PET-MAD-S 1.6 (machine-learned potential) run on GePbC (I41md) finished: cell volume = 244.7 Å³, number of formula units Z = 4
r2SCAN+D3 run on D024 TiPd3 (P63/mmc) finished: unit cell volume (16 atoms) = 232.0 Å³, volume per atom = 14.50 Å³
r2SCAN+rVV10 run on Zn2Se7 (C2) finished: unit cell volume = 447.8 Å³, number of formula units Z = 2, volume per atom = 24.88 Å³
r²SCAN run on NiSn (P63/mmc) finished: conventional cell volume (4 atoms) = 67.99 Å³
r2SCAN+rVV10 run on Sn2Se3 (R-3m) finished: unit cell volume (hexagonal axes, 15 atoms) = 390.0 Å³
r2SCAN+rVV10 run on Ni2Cu2Zn3Ge (R-3m) finished: unit-cell volume (hexagonal axes, Z = 3) = 287.8 Å³, volume per atom = 11.99 Å³
HSE06 run on LiFeMoO4Cl (P21/m) finished: unit cell volume (16 atoms) = 247.0 Å³
PET-MAD-S 1.6+D3(BJ) (machine-learned potential) run on AgCu2PS4 (Pmn21) finished: unit cell volume = 290.4 Å³, number of atoms in the cell = 16, volume per atom = 18.15 Å³
PBE+D3(BJ) run on Te-I finished: cell volume = 96.18 Å³, number of atoms in the cell = 3
SevenNet-0 (machine-learned potential) run on In3Ga3PAs5 (P1) finished: unit cell volume = 311.6 Å³, number of atoms in the cell = 12
MACE-MPA-0 (machine-learned potential) run on NaLaTi2O6 (P4/mmm) finished: unit cell volume = 119.6 Å³, number of atoms in the cell = 10
r²SCAN run on Sc4Fe3In16 (P4/mmm) finished: unit cell volume (23 atoms) = 504.4 Å³, volume per atom = 21.93 Å³
r2SCAN+U run on CrO2H (R-3m) finished: unit-cell volume (hexagonal axes, Z = 3) = 102.0 Å³, volume per atom = 8.500 Å³
r2SCAN+D3(BJ)-ATM run on SbSeCl (Cmc21) finished: unit cell volume = 339.4 Å³, number of formula units Z = 4
r²SCAN run on Ti3NiZn2 (P4mm) finished: unit cell volume (Z = 1) = 87.90 Å³, volume per atom = 14.65 Å³
r²SCAN run on V9TiRe2 (Cmmm) finished: unit-cell volume (Z = 2) = 327.3 Å³, volume per atom = 13.64 Å³
PET-MAD-S 1.6+D3(BJ) (machine-learned potential) run on C18H10Cl2O2S2 (P-1) finished: cell volume = 378.8 Å³, number of formula units Z = 1
r2SCAN+rVV10 run on Ba3CaCe4As8 (R-3m) finished: unit cell volume (hexagonal axes) = 1426 Å³, number of formula units Z = 3
PET-OMat-S (machine-learned potential) run on rutile GeO2 finished: unit cell volume = 58.55 Å³, number of formula units Z = 2
MACE-MPA-0 (machine-learned potential) run on TaSbSe5 (I4mm) finished: volume of the unit cell (14 atoms) = 662.8 Å³
r2SCAN+D3(BJ) run on TiSn2TaSe8 (P2/m) finished: volume of the conventional unit cell (12 atoms) = 296.8 Å³, volume per atom = 24.74 Å³
PBEsol run on 4H-ZnS (P63mc) finished: volume of the unit cell = 153.5 Å³, number of formula units Z = 4
r²SCAN run on Cu2CrO2 (P-3m1) (remark: not the ground state) finished: conventional cell volume (5 atoms) = 55.53 Å³
r²SCAN run on Y2IrNi3 (R-3m) finished: volume of the conventional unit cell (hexagonal axes) = 283.6 Å³, number of formula units Z = 3, volume per atom = 15.76 Å³
HSE06 run on BaCdAsF (P4/nmm) finished: conventional cell volume (8 atoms) = 188.7 Å³, volume per atom = 23.59 Å³
r2SCAN+U run on CoRhCl6 (C2) finished: unit cell volume = 371.8 Å³, number of formula units Z = 2, volume per atom = 23.24 Å³
HISS run on MoIrGe (Imma) finished: unit cell volume (Z = 4) = 173.9 Å³
WC run on Co2CuAl (P-6m2) finished: volume of the conventional unit cell (4 atoms) = 45.58 Å³, volume per atom = 11.40 Å³
r²SCAN run on Fe6Ge5 (C2/m) finished: unit cell volume (Z = 4) = 580.4 Å³
PET-OMat-S (machine-learned potential) run on TeSe3 (R-3c) finished: conventional cell volume (hexagonal axes, Z = 6) = 605.0 Å³
PBE run on Cs3CuO3 (P-62m) finished: cell volume = 184.0 Å³, number of formula units Z = 1
LDA+U run on half-Heusler ErPdBi finished: unit cell volume = 278.4 Å³, number of atoms in the cell = 12